First-principles data

* CN₃Ta₄ (space group P6₃/mmc), ion: Cu, by: interstitial: the learned potential PET-MAD (on structures that it relaxed and DFT didn't) migration barrier for interstitial Cu, by a learned potential 3.34 eV